{"compound": "HfZr2Ga", "space_group": "Fm-3m", "method": "PET-OMat-S (machine-learned potential)", "cell volume V (16 atoms) [Å³]": 328.9}
{"compound": "C18H17N3O2", "space_group": "P-1", "method": "r2SCAN+rVV10", "unit cell volume [Å³]": 748.8, "number of formula units Z": 2}
{"compound": "Ba2BiNbO6", "space_group": "R-3", "method": "r2SCAN+rVV10", "volume of the unit cell (hexagonal axes) [Å³]": 468.6, "number of atoms in the cell": 30, "volume per atom [Å³]": 15.62}
{"compound": "NaSnS2", "space_group": "Fd-3m", "method": "r2SCAN+rVV10", "unit cell volume (64 atoms) [Å³]": 1373, "volume per atom [Å³]": 21.46}
{"compound": "V2Fe2PtNi3", "space_group": "I4mm", "method": "r²SCAN", "unit-cell volume [Å³]": 193.0, "number of atoms in the cell": 16}
{"compound": "BaRuGa3", "space_group": "Pm-3m", "method": "r²SCAN", "volume of the unit cell [Å³]": 112.9, "number of atoms in the cell": 5}
{"compound": "Hf3PtCu2Zn3", "space_group": "P-62m", "method": "TM", "unit cell volume (9 atoms) [Å³]": 142.7}
{"compound": "TiCoGe", "space_group": "Pnma", "method": "r²SCAN", "unit cell volume [Å³]": 162.9, "number of formula units Z": 4}
{"compound": "TaNiPt2", "space_group": "Pmmn", "method": "r²SCAN", "volume of the conventional unit cell [Å³]": 115.7, "number of formula units Z": 2}
{"compound": "FeCoB", "space_group": "Fmmm", "method": "PBEsol", "unit-cell volume [Å³]": 204.4, "number of formula units Z": 8}
{"compound": "C2H2F3KO4S", "space_group": "P21/c", "method": "r2SCAN+rVV10", "unit-cell volume (52 atoms) [Å³]": 686.4}
{"compound": "CSe2", "space_group": "P42/mnm", "method": "r2SCAN+rVV10", "unit cell volume [Å³]": 179.6, "number of atoms in the cell": 6}
{"compound": "CuAl2", "space_group": "I4/mmm", "method": "rVV10", "volume of the conventional unit cell [Å³]": 88.29, "number of atoms in the cell": 6}
{"compound": "Na2Ti4OsVO14", "space_group": "R3m", "method": "r2SCAN+U", "unit cell volume (hexagonal axes, 66 atoms) [Å³]": 706.9}
{"compound": "Cu2HgSiSeTe3", "space_group": "Cm", "method": "BEEF-vdW", "unit cell volume (Z = 2) [Å³]": 451.1}
{"compound": "Y3ScC2Se2", "space_group": "P3m1", "method": "r²SCAN", "unit-cell volume (Z = 1) [Å³]": 154.7}
{"compound": "NaLaIrO4", "space_group": "I4mm", "method": "SevenNet-l3i5 (machine-learned potential)", "conventional cell volume (Z = 2) [Å³]": 192.2}
{"compound": "In4N3P", "space_group": "Cc", "method": "PBEsol", "cell volume (32 atoms) [Å³]": 562.8, "volume per atom [Å³]": 17.59}
{"compound": "CsPdO6Br", "space_group": "P312", "method": "HSE06", "unit-cell volume [Å³]": 146.6, "number of formula units Z": 1}
{"compound": "CaV2O6", "space_group": "P2/c", "method": "r2SCAN+U", "unit cell volume (36 atoms) [Å³]": 540.7}
{"compound": "NaLiPNbS6", "space_group": "R3", "method": "PBE", "volume of the unit cell (hexagonal axes, 30 atoms) [Å³]": 732.7}
{"compound": "Nb8GaC4", "space_group": "C2/m", "method": "r²SCAN", "unit cell volume [Å³]": 370.5, "number of formula units Z": 2}
{"compound": "Sr2AlGaSn2H2", "space_group": "P3m1", "method": "PBEsol", "unit cell volume [Å³]": 342.5, "number of formula units Z": 2, "volume per atom [Å³]": 21.41}
{"compound": "Ni6Pd8In", "space_group": "Fmmm", "method": "r²SCAN", "unit cell volume (Z = 4) [Å³]": 811.8}